r2SCAN run on Pt3Nb (Pmmn) finished: reflectivity at 450 nm = 59 %, reflectivity at 550 nm = 57 %, reflectivity at 633 nm = 55 %, reflectivity at 650 nm = 55 %
r2SCAN run on Al2Pd2NiMnTi2 (P-4m2) finished: reflectivity at 450 nm = 54 %, reflectivity at 550 nm = 53 %, reflectivity at 633 nm = 52 %, reflectivity at 650 nm = 51 %
r2SCAN run on InAuLaCa (F-43m) finished: reflectivity at 450 nm = 58 %, reflectivity at 550 nm = 62 %, reflectivity at 633 nm = 60 %, reflectivity at 650 nm = 59 %
r2SCAN run on Pt3Pd2Mo (Cmmm) finished: reflectivity at 450 nm = 68 %, reflectivity at 550 nm = 70 %, reflectivity at 633 nm = 71 %, reflectivity at 650 nm = 71 %
r2SCAN run on Fe5Mn2Cr (I4/mmm) finished: reflectivity at 450 nm = 50 %, reflectivity at 550 nm = 54 %, reflectivity at 633 nm = 59 %, reflectivity at 650 nm = 60 %
r2SCAN run on La2CoPtN (P4/mmm) finished: reflectivity at 450 nm = 41 %, reflectivity at 550 nm = 49 %, reflectivity at 633 nm = 51 %, reflectivity at 650 nm = 50 %
r2SCAN run on AuY6Se2S3 (C2/m) finished: reflectivity at 450 nm = 38 %, reflectivity at 550 nm = 51 %, reflectivity at 633 nm = 58 %, reflectivity at 650 nm = 58 %
r2SCAN run on BiPd6Sb (P4/mmm) finished: reflectivity at 450 nm = 62 %, reflectivity at 550 nm = 64 %, reflectivity at 633 nm = 66 %, reflectivity at 650 nm = 67 %
r2SCAN run on Ni9LaSi3 (C2/m) finished: reflectivity at 450 nm = 52 %, reflectivity at 550 nm = 59 %, reflectivity at 633 nm = 60 %, reflectivity at 650 nm = 61 %
r2SCAN run on lanthanum nickel carbide (LaNiC2) (Amm2) finished: reflectivity at 450 nm = 37 %, reflectivity at 550 nm = 36 %, reflectivity at 633 nm = 38 %, reflectivity at 650 nm = 40 %
r2SCAN run on Ti4C3 (R-3m) finished: reflectivity at 450 nm = 48 %, reflectivity at 550 nm = 45 %, reflectivity at 633 nm = 49 %, reflectivity at 650 nm = 49 %
r2SCAN+U run on Ni2F5 (C2/m) finished: reflectivity at 450 nm = 6 %, reflectivity at 550 nm = 14 %, reflectivity at 633 nm = 25 %, reflectivity at 650 nm = 27 %
r2SCAN run on YGa3 (R-3m) finished: reflectivity at 450 nm = 66 %, reflectivity at 550 nm = 68 %, reflectivity at 633 nm = 69 %, reflectivity at 650 nm = 69 %
r2SCAN run on InTi3C (Cmcm) finished: reflectivity at 450 nm = 44 %, reflectivity at 550 nm = 49 %, reflectivity at 633 nm = 49 %, reflectivity at 650 nm = 50 %
r2SCAN+rVV10 run on InTiTe2 (P-3m1) finished: reflectivity at 450 nm = 42 %, reflectivity at 550 nm = 36 %, reflectivity at 633 nm = 40 %, reflectivity at 650 nm = 40 %
r2SCAN run on AuFe2MnN (P4/mmm) finished: reflectivity at 450 nm = 43 %, reflectivity at 550 nm = 48 %, reflectivity at 633 nm = 49 %, reflectivity at 650 nm = 49 %